Simulation summary

formula & symmetry & theory & remark & result & lab value \\
\hline
NaAsTeO5 & P-1 & r2SCAN shifted to the HSE06 gap & - & refractive index extrapolated to infinite wavelength 1.87; electronic contribution to the dielectric constant 3.50; n at 589 nm 1.92; Δn(λ → ∞) 0.145; refractive-index anisotropy at 589 nm 0.169; Abbe number 28 & - \\
RhZnNaF6 & P-31c & r2SCAN shifted to the HSE06 gap & - & refractive index extrapolated to infinite wavelength 1.55; electronic contribution to the dielectric constant 2.40; n at 589 nm 1.56; Δn(λ → ∞) 0.052; refractive-index anisotropy at 589 nm 0.056; Abbe number 55 & - \\
BaRb2O2 & P-3m1 & r2SCAN+rVV10 shifted to the HSE06 gap & - & refractive index extrapolated to infinite wavelength 1.90; electronic contribution to the dielectric constant 3.62; n at 589 nm 2.01; Δn(λ → ∞) 0.007; refractive-index anisotropy at 589 nm 0.002; energy at which direct absorption first reaches 1 per micrometre 2.85 eV & - \\
vacancy-ordered double perovskite Rb2ZrCl6 & Fm-3m & r2SCAN+rVV10 shifted to the HSE06 gap & - & refractive index extrapolated to infinite wavelength 1.78; electronic contribution to the dielectric constant 3.17; n at 589 nm 1.82; Abbe number 28; energy at which direct absorption first reaches 1 per micrometre 4.98 eV; computed absorption edge offset above Eg 0.14 eV & - \\
CoLi2Cs2O4 & P-1 & r2SCAN+U shifted to the HSE06 gap & - & refractive index extrapolated to infinite wavelength 1.87; electronic contribution to the dielectric constant 3.50; n at 589 nm 1.95; Δn(λ → ∞) 0.076; refractive-index anisotropy at 589 nm 0.095; Abbe number 14 & - \\
C10H16N4O2 & P-1 & r2SCAN+rVV10 shifted to the HSE06 gap & - & refractive index extrapolated to infinite wavelength 1.68; electronic contribution to the dielectric constant 2.84; n at 589 nm 1.71; Δn(λ → ∞) 0.248; refractive-index anisotropy at 589 nm 0.277; Abbe number 37 & - \\
manganese metagermanate ilmenite & - & r2SCAN+U shifted to the HSE06 gap & - & refractive index extrapolated to infinite wavelength 1.93; electronic contribution to the dielectric constant 3.73; n at 589 nm 1.97; Δn(λ → ∞) 0.020; refractive-index anisotropy at 589 nm 0.020; Abbe number 40 & MnGeO3 (orthopyroxene (enstatite type), Pbca): refractive index = 1.833 (single crystal, at 589 nm, middle principal value) \\
PtBa2Se & R-3m & r2SCAN+rVV10 shifted to the HSE06 gap & - & refractive index extrapolated to infinite wavelength 2.72; electronic contribution to the dielectric constant 7.41; n at 589 nm 3.32; Δn(λ → ∞) 0.050; refractive-index anisotropy at 589 nm 0.208; energy at which direct absorption first reaches 1 per micrometre 2.14 eV & - \\
RuTbBa2O6 & Fm-3m & r2SCAN shifted to the HSE06 gap & 4f levels left out & refractive index extrapolated to infinite wavelength 2.26; electronic contribution to the dielectric constant 5.10; n at 589 nm 2.40; energy at which direct absorption first reaches 1 per micrometre 2.93 eV; computed absorption edge offset above Eg 0.72 eV; energy at which direct absorption first reaches 10 per micrometre 3.02 eV & - \\
Li2AgPaSe4 & P2/m & r2SCAN shifted to the HSE06 gap & - & refractive index extrapolated to infinite wavelength 2.83; electronic contribution to the dielectric constant 8.01; n at 589 nm 3.02; Δn(λ → ∞) 0.396; refractive-index anisotropy at 589 nm 1.011; energy at which direct absorption first reaches 1 per micrometre 1.48 eV & - \\
Rb5AgO2S & P4/mmm & r2SCAN+rVV10 shifted to the HSE06 gap & - & refractive index extrapolated to infinite wavelength 1.77; electronic contribution to the dielectric constant 3.12; n at 589 nm 1.84; Δn(λ → ∞) 0.067; refractive-index anisotropy at 589 nm 0.088; energy at which direct absorption first reaches 1 per micrometre 3.15 eV & - \\
PbTlBr3 & R3c & r2SCAN+rVV10 shifted to the HSE06 gap & - & refractive index extrapolated to infinite wavelength 2.16; electronic contribution to the dielectric constant 4.68; n at 589 nm 2.29; Δn(λ → ∞) 0.065; refractive-index anisotropy at 589 nm 0.076; Abbe number 12 & - \\
SrScCmO4 & Cmc2_1 & r2SCAN shifted to the HSE06 gap & - & refractive index extrapolated to infinite wavelength 2.02; electronic contribution to the dielectric constant 4.09; n at 589 nm 2.06; Δn(λ → ∞) 0.051; refractive-index anisotropy at 589 nm 0.052; Abbe number 35 & - \\
Sn3Ca2O8 & C2/m & r2SCAN shifted to the HSE06 gap & - & refractive index extrapolated to infinite wavelength 1.82; electronic contribution to the dielectric constant 3.32; n at 589 nm 1.85; Δn(λ → ∞) 0.043; refractive-index anisotropy at 589 nm 0.044; Abbe number 41 & - \\
GaGeCl & Cmcm & r2SCAN+rVV10 shifted to the HSE06 gap & - & refractive index extrapolated to infinite wavelength 2.87; electronic contribution to the dielectric constant 8.26; n at 589 nm 3.09; Δn(λ → ∞) 0.926; refractive-index anisotropy at 589 nm 1.016; energy at which direct absorption first reaches 1 per micrometre 1.06 eV & - \\
Ni5V(PO4)6 & R3 & r2SCAN+U shifted to the HSE06 gap & - & refractive index extrapolated to infinite wavelength 2.66; electronic contribution to the dielectric constant 7.06; n at 589 nm 1.86; Δn(λ → ∞) 0.246; refractive-index anisotropy at 589 nm 0.160; energy at which direct absorption first reaches 1 per micrometre 0.85 eV & - \\